First-principles data

- rhombohedral GeBiTe3 (R-3, #148): HSE12s calculated bandgap 0.49 eV
- orthorhombic Cs2RbAsO4 (Imm2, #44): hybrid DFT (HSE06) calculated bandgap 4.74 eV
- trigonal RhSeF (P3m1, #156): r2SCAN+rVV10 calculated bandgap 1.00 eV
- tetragonal BaSeO4 (I41/a, #88): hybrid DFT (HSE06) calculated bandgap 5.98 eV
- KTe (Pbam): MS2 calculated bandgap 1.17 eV
- tetragonal TeI4 (I41/amd, #141), geometry: r2SCAN-rVV10: G0W0 from HSE06 calculated bandgap 2.77 eV
- monoclinic Cu16Zn7InSn8PTe7Se24 (Cm, #8): HSEsol calculated bandgap 0.57 eV
- Ag6Au5Zn (C2/m): DFT (r2SCAN) calculated bandgap 0.00 eV
- orthorhombic CaCuO2 (Cmmm, #65), at 12 GPa: HSE12 (remark: doubtful) calculated bandgap 0.25 eV [expt.: CaCuO2 (P4/mmm) at ambient pressure: band gap 1.5 eV]
- tetragonal Rb2K2OI2 (I4/mmm, #139): hybrid DFT (HSE06) calculated bandgap 2.44 eV
- Ga2TeS (P63mc), +2.4% biaxial strain in the (0001) plane, other dimensions held: HSE06+D3 calculated bandgap 1.41 eV
- rhombohedral Rb10LaIr9O30 (R-3m, #166): hybrid DFT (HSE06) calculated bandgap 1.16 eV
- Co2PdSe4 (C2/m): HISS calculated bandgap 0.00 eV
- Ag6CdAl (P4/mmm): DFT (PBEsol) calculated bandgap 0.00 eV
- tetragonal Ge2C3 (I-4m2, #119), in the unit cell of Si2C3: revTPSS calculated bandgap 0.69 eV
- Al2GeSe (I-42d): hybrid DFT (HSE06) calculated bandgap 1.84 eV